Computed values

| Compound | Functional | Remark | Result |
|---|---|---|---|
| non-crystalline silicon-carbon-hydrogen (21 at.% Si, 51 at.% C and 28 at.% H, mass density 2.037 g cm⁻³) | r²SCAN | a learned potential made the glass | low-frequency dielectric constant 10.556 |
| non-crystalline Si$_{0.55}$Al$_{0.2}$B$_{0.15}$Ca$_{0.1}$O$_{1.72}$ | r²SCAN | a learned potential made the glass | low-frequency dielectric constant 5.71 |
| non-crystalline Zr$_{0.32}$Ta$_{0.27}$Al$_{0.26}$Hf$_{0.15}$O$_2$ | r²SCAN | a learned potential made the glass | low-frequency dielectric constant 18.062 |
| non-crystalline Se$_{0.38}$Te$_{0.33}$Ge$_{0.29}$ | r²SCAN | a learned potential made the glass | low-frequency dielectric constant 13.879 |
| non-crystalline Hf$_{0.87}$Al$_{0.08}$Si$_{0.05}$O$_{1.96}$ | r²SCAN | a learned potential made the glass | low-frequency dielectric constant 17.321 |
| non-crystalline Se$_{0.95}$As$_{0.05}$ | r²SCAN | a learned potential made the glass | low-frequency dielectric constant 7.95 |
| non-crystalline Te$_{0.58}$Se$_{0.24}$Ge$_{0.18}$ | r²SCAN | a learned potential made the glass | low-frequency dielectric constant 19.494 |
| amorphous Zn55Si28Sn17 oxide | r²SCAN | a learned potential made the glass | low-frequency dielectric constant 10.8 |
| amorphous Zn60Sn40 oxide | r²SCAN | a learned potential made the glass | low-frequency dielectric constant 14.950 |
| non-crystalline Zr$_{0.63}$Si$_{0.29}$Ti$_{0.08}$O$_x$ | r²SCAN | a learned potential made the glass | low-frequency dielectric constant 15.874 |
| non-crystalline aluminum silicon oxynitride (Al$_{0.58}$Si$_{0.42}$O$_{1.286}$N$_{0.282}$) | r²SCAN | a learned potential made the glass | low-frequency dielectric constant 7.104 |
| non-crystalline Ti$_{0.79}$Zn$_{0.21}$O$_{1.79}$ | r²SCAN | a learned potential made the glass | low-frequency dielectric constant 28.324 |
| amorphous Zn45In39W16 oxide | r²SCAN | a learned potential made the glass | low-frequency dielectric constant 15.305 |
| non-crystalline Si$_{0.66}$Ge$_{0.34}$O$_x$ | r²SCAN | a learned potential made the glass | low-frequency dielectric constant 4.477 |
| non-crystalline tin zinc oxide (Zn/(Sn+Zn) = 0.23) | r²SCAN | a learned potential made the glass | low-frequency dielectric constant 14.7 |
| amorphous In60Ga35Sn5 oxide | r²SCAN | a learned potential made the glass | low-frequency dielectric constant 15.748 |
| non-crystalline SnInZnO$_x$ (Sn:In:Zn = 50:25:25) | r²SCAN | a learned potential made the glass | low-frequency dielectric constant 15.714 |
| non-crystalline Hf$_{0.72}$Al$_{0.28}$O$_{1.86}$ | r²SCAN | a learned potential made the glass | low-frequency dielectric constant 17.173 |
| amorphous Zn60Al40 oxide | r²SCAN | a learned potential made the glass | low-frequency dielectric constant 10.6 |
| amorphous Ge18Se29Te27S26 | r²SCAN+rVV10 | a learned potential made the glass | ε$_s$ 11.8 |
| amorphous Si77Zr12Ti11 oxide | r²SCAN | a learned potential made the glass | low-frequency dielectric constant 5.399 |
| amorphous Ge42Se39Te19 | r²SCAN | a learned potential made the glass | low-frequency dielectric constant 18.491 |
| non-crystalline Ta$_{0.52}$Zr$_{0.48}$O$_{2.26}$ | r²SCAN | a learned potential made the glass | low-frequency dielectric constant 20.596 |
| non-crystalline Zr$_{0.86}$Ba$_{0.14}$O$_{1.86}$ | r²SCAN | a learned potential made the glass | low-frequency dielectric constant 20.111 |